First-principles data

r²SCAN run on Ti₄TaN₄ in No. 87 finished: distance to the convex hull = 40 meV atom⁻¹, cohesive energy per atom = 6.79 eV atom⁻¹, total DOS at the Fermi energy = 0.40 per eV per atom, bare linear specific-heat coefficient γb = 8.37 mJ/(mol K²), density = 7.44 g/cm3, formation enthalpy with spin-orbit coupling = -1.696 eV atom⁻¹
r²SCAN run on ScZrCoIr in No. 216 finished: distance to the convex hull = 0.0 meV atom⁻¹, cohesive energy per atom = 6.14 eV atom⁻¹, total DOS at the Fermi energy = 0.33 per eV per atom, bare linear specific-heat coefficient γb = 3.08 mJ/(mol K²), density = 9.57 g/cm3, formation enthalpy with spin-orbit coupling = -0.744 eV atom⁻¹
r²SCAN run on LaAu₄ZnAl₂ in No. 166 finished: distance to the convex hull = 78 meV atom⁻¹, cohesive energy per atom = 3.85 eV atom⁻¹, total DOS at the Fermi energy = 0.36 per eV per atom, bare linear specific-heat coefficient γb = 6.80 mJ/(mol K²), density = 11.26 g/cm3, formation enthalpy with spin-orbit coupling = -0.580 eV atom⁻¹
r²SCAN run on Hf₂RhAl₃ in No. 166 finished: distance to the convex hull = 0.0 meV atom⁻¹, cohesive energy per atom = 5.57 eV atom⁻¹, total DOS at the Fermi energy = 0.63 per eV per atom, bare linear specific-heat coefficient γb = 8.88 mJ/(mol K²), density = 8.99 g/cm3, formation enthalpy with spin-orbit coupling = -0.745 eV atom⁻¹
r²SCAN run on YTi2Pd8 in C2/m finished: distance to the convex hull = 76 meV atom⁻¹, cohesive energy per atom = 4.87 eV atom⁻¹, total DOS at the Fermi energy = 0.56 per eV per atom, bare linear specific-heat coefficient γb = 14.4 mJ/(mol K²), density = 9.79 g/cm3
r²SCAN run on Y₄CoInGe₄ in No. 12 finished: distance to the convex hull = 0.0 meV atom⁻¹, cohesive energy per atom = 4.74 eV atom⁻¹, total DOS at the Fermi energy = 0.29 per eV per atom, bare linear specific-heat coefficient γb = 6.9 mJ/(mol K²), density = 6.46 g/cm3
r²SCAN run on Zn₃Ga₂Al₃ in No. 63 finished: distance to the convex hull = 100 meV atom⁻¹, cohesive energy per atom = 2.51 eV atom⁻¹, total DOS at the Fermi energy = 0.32 per eV per atom, bare linear specific-heat coefficient γb = 6.08 mJ/(mol K²), density = 5.16 g/cm3
r²SCAN run on Ti₅WFe₄ in No. 123 finished: distance to the convex hull = 55 meV atom⁻¹, cohesive energy per atom = 5.14 eV atom⁻¹, total DOS at the Fermi energy = 0.43 per eV per atom, bare linear specific-heat coefficient γb = 10.0 mJ/(mol K²), density = 8.03 g/cm3, formation enthalpy with spin-orbit coupling = -0.138 eV atom⁻¹
r²SCAN run on LaSc₂O₄ in No. 63 finished: distance to the convex hull = 71 meV atom⁻¹, cohesive energy per atom = 6.93 eV atom⁻¹, total DOS at the Fermi energy = 0.20 per eV per atom, bare linear specific-heat coefficient γb = 3.22 mJ/(mol K²), density = 5.46 g/cm3
r²SCAN run on Sr₂Al₂Ge₂P in No. 12 finished: distance to the convex hull = 104 meV atom⁻¹, cohesive energy per atom = 3.78 eV atom⁻¹, total DOS at the Fermi energy = 0.36 per eV per atom, bare linear specific-heat coefficient γb = 5.95 mJ/(mol K²), density = 3.96 g/cm3
r²SCAN run on ZrPd₂ in No. 139 finished: distance to the convex hull = 12 meV atom⁻¹, cohesive energy per atom = 5.42 eV atom⁻¹, total DOS at the Fermi energy = 0.58 per eV per atom, bare linear specific-heat coefficient γb = 4.08 mJ/(mol K²), density = 9.80 g/cm3
r²SCAN run on Sc₄GeAsTe₂ in No. 10 finished: distance to the convex hull = 14 meV atom⁻¹, cohesive energy per atom = 4.79 eV atom⁻¹, total DOS at the Fermi energy = 0.33 per eV per atom, bare linear specific-heat coefficient γb = 6.16 mJ/(mol K²), density = 5.23 g/cm3, formation enthalpy with spin-orbit coupling = -1.357 eV atom⁻¹
r²SCAN run on Zr3NbO in Pm-3m finished: distance to the convex hull = 96 meV atom⁻¹, cohesive energy per atom = 6.39 eV atom⁻¹, total DOS at the Fermi energy = 0.54 per eV per atom, bare linear specific-heat coefficient γb = 6.40 mJ/(mol K²), density = 7.03 g/cm3
r²SCAN run on Y₂Mg₂Ni₁₅ in No. 166 finished: distance to the convex hull = 50 meV atom⁻¹, cohesive energy per atom = 4.48 eV atom⁻¹, total DOS at the Fermi energy = 0.83 per eV per atom, bare linear specific-heat coefficient γb = 37.0 mJ/(mol K²), density = 7.58 g/cm3
r²SCAN run on Zr₅MoRu₄ in No. 123 finished: distance to the convex hull = 33 meV atom⁻¹, cohesive energy per atom = 6.49 eV atom⁻¹, total DOS at the Fermi energy = 0.47 per eV per atom, bare linear specific-heat coefficient γb = 11.1 mJ/(mol K²), density = 9.04 g/cm3
r²SCAN run on SrAuGe in No. 187 finished: distance to the convex hull = 5 meV atom⁻¹, cohesive energy per atom = 3.78 eV atom⁻¹, total DOS at the Fermi energy = 0.48 per eV per atom, bare linear specific-heat coefficient γb = 3.36 mJ/(mol K²), density = 7.82 g/cm3, formation enthalpy with spin-orbit coupling = -0.764 eV atom⁻¹
r²SCAN run on TiPtZnAl in No. 216 finished: distance to the convex hull = 80 meV atom⁻¹, cohesive energy per atom = 4.55 eV atom⁻¹, total DOS at the Fermi energy = 0.48 per eV per atom, bare linear specific-heat coefficient γb = 4.56 mJ/(mol K²), density = 9.34 g/cm3, formation enthalpy with spin-orbit coupling = -0.689 eV atom⁻¹
r²SCAN run on YMnCoC2 in I-4m2 finished: distance to the convex hull = 202 meV atom⁻¹, cohesive energy per atom = 5.61 eV atom⁻¹, total DOS at the Fermi energy = 0.45 per eV per atom, bare linear specific-heat coefficient γb = 5.25 mJ/(mol K²), density = 6.59 g/cm3
r²SCAN run on Hf₃Co₇Ni₂ in No. 166 finished: distance to the convex hull = 49 meV atom⁻¹, cohesive energy per atom = 5.37 eV atom⁻¹, total DOS at the Fermi energy = 0.55 per eV per atom, bare linear specific-heat coefficient γb = 15.5 mJ/(mol K²), density = 11.29 g/cm3, formation enthalpy with spin-orbit coupling = -0.252 eV atom⁻¹
r²SCAN run on TaCoRhIr in No. 47 finished: distance to the convex hull = 3 meV atom⁻¹, cohesive energy per atom = 6.82 eV atom⁻¹, total DOS at the Fermi energy = 0.45 per eV per atom, bare linear specific-heat coefficient γb = 4.24 mJ/(mol K²), density = 15.89 g/cm3, formation enthalpy with spin-orbit coupling = -0.509 eV atom⁻¹
r2SCAN+rVV10 run on BaPdBi₃ in No. 31 finished: distance to the convex hull = 64 meV atom⁻¹, cohesive energy per atom = 3.42 eV atom⁻¹, total DOS at the Fermi energy = 0.50 per eV per atom, bare linear specific-heat coefficient γb = 5.90 mJ/(mol K²), density = 9.42 g/cm3, formation enthalpy with spin-orbit coupling = -0.549 eV atom⁻¹
r²SCAN run on Sc₆C₂NS₃ in No. 12 finished: distance to the convex hull = 4 meV atom⁻¹, cohesive energy per atom = 6.19 eV atom⁻¹, total DOS at the Fermi energy = 0.18 per eV per atom, bare linear specific-heat coefficient γb = 5.0 mJ/(mol K²), density = 3.76 g/cm3
r²SCAN run on Mg₄Pd₅Au₄ in No. 87 finished: distance to the convex hull = 56 meV atom⁻¹, cohesive energy per atom = 3.69 eV atom⁻¹, total DOS at the Fermi energy = 0.33 per eV per atom, bare linear specific-heat coefficient γb = 10.0 mJ/(mol K²), density = 11.21 g/cm3, formation enthalpy with spin-orbit coupling = -0.535 eV atom⁻¹
r²SCAN run on LaZnIn in P63/mmc finished: distance to the convex hull = 39 meV atom⁻¹, cohesive energy per atom = 3.16 eV atom⁻¹, total DOS at the Fermi energy = 0.36 per eV per atom, bare linear specific-heat coefficient γb = 2.55 mJ/(mol K²), density = 6.78 g/cm3
r²SCAN run on MgTi₂Sn in No. 123 finished: distance to the convex hull = 87 meV atom⁻¹, cohesive energy per atom = 3.79 eV atom⁻¹, total DOS at the Fermi energy = 0.61 per eV per atom, bare linear specific-heat coefficient γb = 5.72 mJ/(mol K²), density = 5.19 g/cm3, formation enthalpy with spin-orbit coupling = -0.207 eV atom⁻¹
r²SCAN run on Pd2SnSb in Pbcm finished: distance to the convex hull = 0.0 meV atom⁻¹, cohesive energy per atom = 3.97 eV atom⁻¹, total DOS at the Fermi energy = 0.40 per eV per atom, bare linear specific-heat coefficient γb = 3.72 mJ/(mol K²), density = 9.26 g/cm3, formation enthalpy with spin-orbit coupling = -0.462 eV atom⁻¹
r²SCAN run on Sr₂Pt₄AgAs₃ in No. 115 finished: distance to the convex hull = 98 meV atom⁻¹, cohesive energy per atom = 4.52 eV atom⁻¹, total DOS at the Fermi energy = 0.41 per eV per atom, bare linear specific-heat coefficient γb = 9.7 mJ/(mol K²), density = 10.58 g/cm3, formation enthalpy with spin-orbit coupling = -0.712 eV atom⁻¹
r²SCAN run on FeRuAl₂ in No. 10 finished: distance to the convex hull = 80 meV atom⁻¹, cohesive energy per atom = 5.04 eV atom⁻¹, total DOS at the Fermi energy = 0.35 per eV per atom, bare linear specific-heat coefficient γb = 3.32 mJ/(mol K²), density = 6.72 g/cm3
r²SCAN run on Zr2Cr4Al3C3 in C2/c finished: distance to the convex hull = 14 meV atom⁻¹, cohesive energy per atom = 5.36 eV atom⁻¹, total DOS at the Fermi energy = 0.43 per eV per atom, bare linear specific-heat coefficient γb = 12.1 mJ/(mol K²), density = 5.51 g/cm3
r²SCAN run on Ba₁₁Bi₉O₃₀ in No. 2 finished: distance to the convex hull = 3 meV atom⁻¹, cohesive energy per atom = 4.60 eV atom⁻¹, total DOS at the Fermi energy = 0.14 per eV per atom, bare linear specific-heat coefficient γb = 16.0 mJ/(mol K²), density = 7.67 g/cm3, formation enthalpy with spin-orbit coupling = -1.953 eV atom⁻¹
r²SCAN run on Pd₅Zn₄Al in No. 123 finished: distance to the convex hull = 6 meV atom⁻¹, cohesive energy per atom = 3.65 eV atom⁻¹, total DOS at the Fermi energy = 0.27 per eV per atom, bare linear specific-heat coefficient γb = 6.4 mJ/(mol K²), density = 9.74 g/cm3
r²SCAN run on HfNbMnFe in F-43m finished: distance to the convex hull = 162 meV atom⁻¹, cohesive energy per atom = 5.18 eV atom⁻¹, total DOS at the Fermi energy = 0.34 per eV per atom, bare linear specific-heat coefficient γb = 3.24 mJ/(mol K²), density = 10.75 g/cm3, formation enthalpy with spin-orbit coupling = -0.014 eV atom⁻¹